Calculated properties

With DFT (LDA), we obtain for cesium titanium bromide (CsTiBr3) (space group #194) an electronic density of states near the Fermi level (within about 0.2 eV) of 0.583 states/eV per atom.

Calculations on B3 zinc oxide (-3% uniaxial deformation along [111]) with DFT-PBEsol yield a compression modulus of 153 GPa. As measured, unstrained ZnO (P63mc) has a bulk modulus of 144 GPa.

With DFT-r2SCAN, we obtain for Ni4MnO8 (space group C2/m) a density of 5.36 g/cm^3, an energy of cohesion of 4.61 eV per atom and a density of states at the Fermi level of 0.02 per eV per atom.

With DFT-r2SCAN, we obtain for YFe2B2 (space group I4/mmm) (no spin) a volume of 12.2 Å3/atom.

Calculations on AlB2-type yttrium diboride (space group #191) ((0001)-plane biaxial strain: -3.6%) with DFT-PBE yield a calculated energy gap of 0.00 eV. Experimentally, unstrained YB2 (P6/mmm) has a band gap of 0 eV (metallic, no gap).

With DFT-r2SCAN, we obtain for Li2WO4·H2O (space group #1) a density of 3.80 g/cm^3 and an energy of cohesion of 4.99 eV per atom.

Calculations on ordered In0.5Ga0.5S (space group #187) with PBE+D3(BJ) (remark: doubtful) yield an orientationally averaged electronic relative permittivity εr,∞ of 6.813 and a direction-averaged n(0) of 2.610.

Calculations on MoMgTe2Cl2 (space group #156) with DFT-r2SCAN yield a smallest vertical gap to the next band up among states near the conduction band edge of 0.87 eV, a smallest separation ΔE_min to the next band for near-edge hole states of 1.70 eV and a r2SCAN hole effective mass averaged in the layer plane of 0.75 m_0.